At the PBE level, tungsten shows a cell volume (2 atoms) of 31.90 Å³ and a volume per atom of 15.95 Å³. At the r²SCAN+rVV10 level, Cs10O3Br4 in I4/mmm shows a volume of the conventional unit cell of 1310 Å³ and a number of formula units Z of 2. At the PBEsol level, hafnium zirconium carbide (Hf<sub>3</sub>ZrC<sub>4</sub>) in Pm-3m shows a unit cell volume of 98.80 Å³ and a number of formula units Z of 1. At the r2SCAN level, Li2Mn4CdP4 in Pm shows a unit cell volume of 201.1 Å³ and a number of atoms in the cell of 11. According to PBEsol, Ta11Ru6Hg2 in I4/mmm has a unit cell volume of 631.9 Å³ and a number of atoms in the cell of 38. According to r²SCAN+rVV10, rubidium lithium uranium selenide (RbLiU<sub>2</sub>Se<sub>4</sub>) in Cmcm has a unit cell volume of 897.3 Å³, a number of atoms in the cell of 32 and a volume per atom of 28.04 Å³. According to PBE, PbZn<sub>2</sub>SSe<sub>2</sub> in P-3m1 has a unit-cell volume (Z = 1) of 129.2 Å³. According to r2SCAN, CsCd4As3 in P4/mmm has a volume of the conventional unit cell (Z = 1) of 225.5 Å³. At the PBEsol level, Hg<sub>2</sub>GeSiP<sub>4</sub> in I-4 shows a conventional cell volume (16 atoms) of 344.2 Å³. According to r2SCAN, barium magnesium arsenide (BaMg<sub>2</sub>As<sub>2</sub>) in I4/mmm has a volume of the unit cell (Z = 2) of 258.9 Å³. At the r2SCAN level, lithium scandium telluride (LiScTe<sub>2</sub>) in R-3m shows a unit cell volume (hexagonal axes) of 314.1 Å³ and a number of formula units Z of 3. At the PET-OMat-S (machine-learned potential) level, TlAlSSe in R3m shows a cell volume V (hexagonal axes) of 274.1 Å³ and a number of formula units Z of 3. According to PBEsol, Y-124 (Y124) has a volume of the unit cell (Z = 2) of 394.5 Å³. According to PBE0, ilmenite-type sodium bismuthate has a unit cell volume (hexagonal axes, 30 atoms) of 430.8 Å³. According to PBEsol, MgZn3O4 in P3m1 has a volume of the unit cell of 94.56 Å³ and a number of formula units Z of 1. According to PET-MAD-S 1.6 (machine-learned potential), CsBi in P21/c has a conventional cell volume of 1597 Å³ and a number of formula units Z of 16. At the r²SCAN+rVV10 level, calcite-type vanadium borate shows a cell volume (hexagonal axes) of 266.4 Å³ and a number of formula units Z of 6. According to r2SCAN, D8m Cr<sub>5</sub>Si<sub>3</sub> has a cell volume of 390.1 Å³, a number of atoms in the cell of 32 and a volume per atom of 12.19 Å³. At the r²SCAN+SOC level, intermetallic Ta<sub>8</sub>In in I4/mmm shows a unit cell volume (18 atoms) of 331.3 Å³ and a volume per atom of 18.41 Å³. At the r2SCAN level, intermetallic Y<sub>2</sub>NiGa in P2<sub>1</sub>/m shows a volume of the unit cell (8 atoms) of 177.0 Å³. At the PBE level, intermetallic NbIrCoNi in Pmmm shows a unit cell volume (4 atoms) of 53.03 Å³. According to PBEsol, AuCuO in Cmme (remark: doubtful) has a cell volume V (Z = 4) of 177.7 Å³ and a volume per atom of 14.81 Å³. According to PBEsol, NaSnS2 in Imma has a unit cell volume of 684.8 Å³ and a number of formula units Z of 8. At the PBEsol level, titanium boride (Ti<sub>3</sub>B<sub>4</sub>) in Immm shows a cell volume (14 atoms) of 133.1 Å³.